[r2SCAN] K₂NaCeF₈ (space group #119): magnetization M = 0.1 μB/atom
[r²SCAN+U+rVV10] Cs₂MgNiCl₆ (space group #164): magnetization M = 0.0 μB/atom
[r2SCAN] ZnZrN₂ (space group #33): magnetization M = 0.0 μB/atom
[WC] ScFeSi (space group #189): magnetization M = 0.1 μB/atom
[r²SCAN+U+rVV10] β-CrPO4 (space group Cmcm): magnetization M = 0.0 μB/atom
[r²SCAN+rVV10] Na₂NpBr₆ (space group #136): magnetization M = 0.3 μB/atom
[r²SCAN+U] MnSi₂B₂O₈ (space group #163) (remark: the magnetic order is undecided): magnetization M = 0.4 μB/atom
[r²SCAN+rVV10] Ta4Nb3Te14 (space group P3): magnetization M = 0.0 μB/atom
[r²SCAN+rVV10] Li₂ScNpTe₄ (space group #10): magnetization M = 0.5 μB/atom
[r2SCAN] Sc₄FeGa₁₂ (space group #229): magnetization M = 0.1 μB/atom
[HSE06] NaZnAsO₄ (space group #173): magnetization M = 0.0 μB/atom
[r2SCAN] Ag₂(HF)₂(HF₂)F₂ (space group #15): magnetization M = 0.1 μB/atom
[PBEsol] Mn₈CoNi₃Al₄ (space group #215), uniaxial [110] strain of +0.8% (remark: doubtful): magnetization M = 0.4 μB/atom
[PBEsol] KReF6 (space group R-3m): magnetization M = 0.2 μB/atom
[r2SCAN] Na₄WSe₄S (space group #129): magnetization M = 0.0 μB/atom
[r2SCAN] YbNiB4 (space group Pbam): magnetization M = 0.0 μB/atom
[r²SCAN+rVV10] Cr2WSe5 (space group C2/m) (remark: the magnetic order is undecided): magnetization M = 0.7 μB/atom
[r²SCAN+rVV10] Rb₂TlNbCl₆ (space group #87): magnetization M = 0.0 μB/atom
[PBEsol] TiFe₃Al₂ (space group #123): magnetization M = 0.2 μB/atom
[r2SCAN] Sc8Te (space group P-62m): magnetization M = 0.0 μB/atom
[LDA] MnRuBr6 (space group C2/m), -1.6% biaxial strain in the (010) plane: magnetization M = 0.7 μB/atom
[HSE06] Zr2N2S (space group P63/mmc): magnetization M = 0.0 μB/atom
[r²SCAN+U] MnPtO₄ (space group #10) (remark: the magnetic order is undecided): magnetization M = 0.5 μB/atom
[r2SCAN] ScAlCO (space group R-3m): magnetization M = 0.0 μB/atom
[r²SCAN+rVV10] rock-salt SrO (space group Fm-3m): magnetization M = 0.0 μB/atom
[r²SCANh] Ga₂Al₆P₆S₃ (space group #36): magnetization M = 0.0 μB/atom
[r²SCAN+U] LiMn2Cr3O8 (space group R3m): magnetization M = 0.5 μB/atom
[r²SCAN+U] RbMn(SO₄)₂ (space group #12): magnetization M = 0.0 μB/atom
[r2SCAN] NiRhO3 (space group R3c): magnetization M = 0.2 μB/atom
[r2SCAN] Ba₃Al (space group #63): magnetization M = 0.0 μB/atom
[r2SCAN] Ti2O2(BO3) (space group Cmcm) (remark: the magnetic order is undecided): magnetization M = 0.1 μB/atom
[r²SCAN+U] Mn4VO5 (space group I4/m): magnetization M = 0.0 μB/atom